Simulation summary

Formula	Symmetry	Theory	Result
ZnScMo₃O₈	Cc	r2SCAN+U	average frequency weighted by the Zn partial VDOS 180 cm-1; average frequency weighted by the Sc partial VDOS 264 cm-1; average frequency weighted by the Mo partial VDOS 226 cm-1; average frequency weighted by the O partial VDOS 447 cm-1
AgCr₂S₄	Fd3̄m	r2SCAN	average frequency weighted by the Ag partial VDOS 101 cm-1; average frequency weighted by the Cr partial VDOS 201 cm-1; average frequency weighted by the S partial VDOS 257 cm-1
CsIOF₄	Pnma	r2SCAN	average frequency weighted by the Cs partial VDOS 55 cm-1; average frequency weighted by the I partial VDOS 200 cm-1; average frequency weighted by the O partial VDOS 447 cm-1; average frequency weighted by the F partial VDOS 242 cm-1
La2Si2O7	P21/c	r2SCAN	average frequency weighted by the La partial VDOS 133 cm-1; average frequency weighted by the Si partial VDOS 580 cm-1; average frequency weighted by the O partial VDOS 453 cm-1
La₂MnAgAs₂O₂	P4̄m2	r2SCAN	average frequency weighted by the La partial VDOS 126 cm-1; average frequency weighted by the Mn partial VDOS 159 cm-1; average frequency weighted by the Ag partial VDOS 100 cm-1; average frequency weighted by the As partial VDOS 137 cm-1; average frequency weighted by the O partial VDOS 354 cm-1
AgTaO₃	R3̄	r2SCAN	average frequency weighted by the Ag partial VDOS 77 cm-1; average frequency weighted by the Ta partial VDOS 171 cm-1; average frequency weighted by the O partial VDOS 444 cm-1
CaCrF₆	R3̄	r2SCAN+U	average frequency weighted by the Ca partial VDOS 216 cm-1; average frequency weighted by the Cr partial VDOS 384 cm-1; average frequency weighted by the F partial VDOS 290 cm-1
BiGa₂Al(BO₃)₄	C2	r2SCAN	average frequency weighted by the Bi partial VDOS 102 cm-1; average frequency weighted by the Ga partial VDOS 237 cm-1; average frequency weighted by the Al partial VDOS 394 cm-1; average frequency weighted by the B partial VDOS 902 cm-1; average frequency weighted by the O partial VDOS 526 cm-1
CoRhAsO₆	P3̄1c	r2SCAN+U	average frequency weighted by the Co partial VDOS 187 cm-1; average frequency weighted by the Rh partial VDOS 278 cm-1; average frequency weighted by the As partial VDOS 272 cm-1; average frequency weighted by the O partial VDOS 484 cm-1
OsSbSe	P2₁/c	r2SCAN	average frequency weighted by the Os partial VDOS 158 cm-1; average frequency weighted by the Sb partial VDOS 163 cm-1; average frequency weighted by the Se partial VDOS 211 cm-1
HfTi3O8	P-1	r2SCAN	average frequency weighted by the Hf partial VDOS 167 cm-1; average frequency weighted by the Ti partial VDOS 308 cm-1; average frequency weighted by the O partial VDOS 460 cm-1
wurtzite GaN	P63mc	r2SCAN	average frequency weighted by the Ga partial VDOS 243 cm-1; average frequency weighted by the N partial VDOS 600 cm-1
CaMnSn	P4/nmm	r2SCAN	first moment of the normalized phonon density of states 140 cm-1; Debye temperature from the mean phonon frequency 268 K; max. phononic bandgap width 0 cm-1; zero-point vibrational energy (ZPVE) 26.0 meV atom⁻¹; heat capacity per unit mass at constant volume and 298 K 0.336 J/(g K)
MnGaSn	I4/mmm	r2SCAN	average frequency weighted by the Mn partial VDOS 163 cm-1; average frequency weighted by the Ga partial VDOS 134 cm-1; average frequency weighted by the Sn partial VDOS 109 cm-1
PdTe₂O₅	C2/c	r2SCAN+rVV10	average frequency weighted by the Pd partial VDOS 176 cm-1; average frequency weighted by the Te partial VDOS 182 cm-1; average frequency weighted by the O partial VDOS 417 cm-1
YPtGa	Pnma	r2SCAN	average frequency weighted by the Y partial VDOS 134 cm-1; average frequency weighted by the Pt partial VDOS 91 cm-1; average frequency weighted by the Ga partial VDOS 159 cm-1
KCdSb	P4/nmm	r2SCAN+rVV10	first moment of the normalized phonon density of states 97 cm-1; Debye temperature from the mean phonon frequency 185 K; max. phononic bandgap width 0 cm-1; zero-point vibrational energy (ZPVE) 18.0 meV atom⁻¹; heat capacity per unit mass at constant volume and 298 K 0.268 J/(g K)
La₂MnCuAs₂O₂	P4̄m2	r2SCAN	average frequency weighted by the La partial VDOS 129 cm-1; average frequency weighted by the Mn partial VDOS 179 cm-1; average frequency weighted by the Cu partial VDOS 119 cm-1; average frequency weighted by the As partial VDOS 145 cm-1; average frequency weighted by the O partial VDOS 362 cm-1
MgMn₂O₄	I4₁/a	r2SCAN+U	average frequency weighted by the Mg partial VDOS 333 cm-1; average frequency weighted by the Mn partial VDOS 281 cm-1; average frequency weighted by the O partial VDOS 443 cm-1
half-Heusler TiPdSn	-	r2SCAN	average frequency weighted by the Ti partial VDOS 212 cm-1; average frequency weighted by the Pd partial VDOS 155 cm-1; average frequency weighted by the Sn partial VDOS 143 cm-1
Cs₂CrO₄	Pnma	r2SCAN	average frequency weighted by the Cs partial VDOS 62 cm-1; average frequency weighted by the Cr partial VDOS 442 cm-1; average frequency weighted by the O partial VDOS 403 cm-1
Ag₆CrSiO₈	I4₁/amd	r2SCAN	first moment of the normalized phonon density of states 314 cm-1; Debye temperature from the mean phonon frequency 603 K; max. phononic bandgap width 288 cm-1; zero-point vibrational energy (ZPVE) 58.4 meV atom⁻¹; heat capacity per unit mass at constant volume and 298 K 0.370 J/(g K)
L21 Pd₂ZrIn	-	r2SCAN	average frequency weighted by the Pd partial VDOS 89 cm-1; average frequency weighted by the Zr partial VDOS 149 cm-1; average frequency weighted by the In partial VDOS 125 cm-1
MgGaSb	Pnma	r2SCAN	average frequency weighted by the Mg partial VDOS 182 cm-1; average frequency weighted by the Ga partial VDOS 81 cm-1; average frequency weighted by the Sb partial VDOS 90 cm-1